Calculated properties

We ran r2SCAN on IrAgBa₂O₆ (Fm3̄m, #225) and found that its site-averaged Ag spin moment (incl. induced contributions) is 0.82 μ_B and its site-averaged Ir spin moment (incl. induced contributions) is 2.68 μ_B.

When HfCoTlS₃ (P2₁/m, #11) is calculated with r2SCAN (remark: With all its spins parallel, the crystal lies 30 meV per spin above this order in r2SCAN, which is far less than in the model. So its spins don't follow the model, and none of these values can be relied on), the site-averaged Co spin moment (incl. induced contributions) is 1.8 μ_B.

We ran r2SCAN+U on Tl₂CuC₂O₆ (P2₁/c, #14) and found that its site-averaged Cu spin moment (incl. induced contributions) is 1 μ_B.

When AuLaCa₂ (Cmcm, #63) is calculated with r2SCAN, the site-averaged La spin moment (incl. induced contributions) is 0.22 μ_B.

We ran r2SCAN on ThCr2Si2-type Ni₂KSe₂ and found that its site-averaged Ni spin moment (incl. induced contributions) is 1.18 μ_B.

We ran r2SCAN+U on UMnBaO₆ (P312, #149) and found that its site-averaged Mn spin moment (incl. induced contributions) is 3 μ_B.

We ran r2SCAN on spinel Sc₂MnSe₄ and found that its site-averaged Mn spin moment (incl. induced contributions) is 5 μ_B.

We ran r2SCAN on Mn₂YC₂ (Fddd, #70) and found that its site-averaged Mn spin moment (incl. induced contributions) is 1.94 μ_B.

When NiTlP₃O₉ (R3, #146) is calculated with r2SCAN+U, the site-averaged Ni spin moment (incl. induced contributions) is 2 μ_B.

We ran r2SCAN on CoI₂O₆ (P2₁, #4) and found that its site-averaged Co spin moment (incl. induced contributions) is 3 μ_B.